Within PBEsol, quasi-harmonic to first order, at constant pressure, with the electrons' part, if any, Mg3ZrHg5 in I4mm, No. 107 is found to have a heat capacity at constant pressure at 300 K by PBEsol of 230.4 J/(mol K).